Rb3TlF6 in I4/mmm, tetragonal by r2SCAN => hole mass (in the ab plane) 0.97 m_e
Rb3NpS4 in P2/c, monoclinic by r2SCAN+rVV10 => hole mass (along c) 2.8 m_e
NdClF2 in Cmcm, orthorhombic by r2SCAN => hole mass (along c) 0.95 m_e, hole mass (along b) 14 m_e, hole mass (along a) 47 m_e
U(BH4)4 in Cmcm, orthorhombic by r2SCAN+rVV10 => hole mass (along b) 20 m_e, hole mass (along a) 25 m_e
CdB12H12 in Cc, monoclinic by r2SCAN+rVV10 => hole mass (along [101]) 1.3 m_e, hole mass (along b) 1.6 m_e, hole mass (at 27° from [10−1]) 6.9 m_e
AcCrTeO6 in P312, trigonal by r2SCAN+U => hole mass (in the ab plane) 13 m_e, hole mass (along c) 30 m_e
Cs2Pm2PaSe6 in C2/m by r2SCAN+rVV10 => hole mass (along a) 44 m_e
KU2(PO4)3 in R-3c, rhombohedral by r2SCAN+U => hole mass (along c) 38 m_e
calcite-type ytterbium orthoborate by r2SCAN => hole mass (in the ab plane) 2.4 m_e, hole mass (along c) 3.9 m_e
Ba6Rh2AsBr3 in C2/m, monoclinic by r2SCAN+rVV10 => hole mass (at 4° from a) 2.0 m_e, hole mass (along b) 2.4 m_e, hole mass (at 4° from the normal to the ab plane) 21 m_e
RbK4I5 in I4/mmm by r2SCAN+rVV10 => hole mass (in the ab plane) 2.5 m_e, hole mass (along c) 3.7 m_e
NaSrAlF6 in Pna21, orthorhombic by r2SCAN => hole mass (along b) 9.7 m_e, hole mass (along c) 34 m_e
LaMg3Bi3 in R-3, rhombohedral by r2SCAN+rVV10 => hole mass (in the ab plane) 0.91 m_e, hole mass (along c) 0.21 m_e
chalcopyrite silver selenogallate by r2SCAN => hole mass (in the ab plane) 0.88 m_e, hole mass (along c) 0.35 m_e
ThB4O8 in C2/c by r2SCAN => hole mass (at 19° from a) 1.6 m_e, hole mass (at 19° from the normal to the ab plane) 4.6 m_e, hole mass (along b) 11 m_e
C6H4Cl8N2P4 in P21/c, monoclinic by r2SCAN+rVV10 => hole mass (along b) 0.67 m_e, hole mass (normal to the ab plane) 2.4 m_e, hole mass (along a) 9.2 m_e
Cs2CoSe2 in Ibam, orthorhombic by r2SCAN+rVV10 => hole mass (along c) 1.7 m_e, hole mass (along b) 12 m_e, hole mass (along a) 20 m_e
Cs3La2ScSe6 in C2/m by r2SCAN+rVV10 => hole mass (along a) 0.78 m_e, hole mass (along b) 0.83 m_e, hole mass (normal to the ab plane) 4.3 m_e
LaAuOTe in P4/nmm, tetragonal by r2SCAN => hole mass (in the ab plane) 0.35 m_e, hole mass (along c) 1.3 m_e
PbGaF5 in I4/m, tetragonal by r2SCAN => hole mass (along c) 1.5 m_e
PH4Cl in P4/nmm, tetragonal by r2SCAN+rVV10 => hole mass (in the ab plane) 2.1 m_e, hole mass (along c) 2.1 m_e
C10H20Cl2CuN4O10 in P-1, triclinic by r2SCAN+rVV10 => hole mass (at 23° from [110]) 10 m_e, hole mass (at 19° from [1−11]) 20 m_e
RbGaP4O12 in C2/m, monoclinic by r2SCAN => hole mass (at 10° from c) 5.3 m_e, hole mass (at 10° from the normal to the bc plane) 17 m_e, hole mass (along b) 30 m_e
C16H15N in P21, monoclinic by r2SCAN+rVV10 => hole mass (along a) 2.7 m_e, hole mass (along b) 9.3 m_e
PuBr2Cl4 in C2/m by r2SCAN+rVV10 => hole mass (along b) 1.0 m_e, hole mass (along a) 18 m_e
RbLiMgPo2 in I-4m2, tetragonal by r2SCAN+rVV10 => hole mass (in the ab plane) 1.7 m_e, hole mass (along c) 0.33 m_e
Fr4KP4 in Cm, monoclinic by r2SCAN+rVV10 => hole mass (along c) 0.66 m_e, hole mass (along b) 2.9 m_e, hole mass (normal to the bc plane) 32 m_e
GeTeSe in P1, triclinic by r2SCAN+rVV10 => hole mass (along a) 0.31 m_e, hole mass (at 19° from [011]) 4.1 m_e, hole mass (at 14° from [01−1]) 7.5 m_e
wurtzite-derived Zn2PN3 by r2SCAN => hole mass (along a) 0.65 m_e, hole mass (along b) 0.78 m_e, hole mass (along c) 2.0 m_e
C8H9NO2 in P21/c, monoclinic by r2SCAN+rVV10 => hole mass (along b) 1.5 m_e, hole mass (at 21° from [10−1]) 16 m_e
Li4MnSnW2O12 in P1, triclinic by r2SCAN+U => hole mass (at 12° from [1−10]) 3.1 m_e, hole mass (at 15° from [110]) 8.4 m_e, hole mass (normal to the ab plane) 17 m_e
Tl2TiO3 in Pnma, orthorhombic by r2SCAN => hole mass (along c) 2.4 m_e, hole mass (along a) 2.8 m_e, hole mass (along b) 8.1 m_e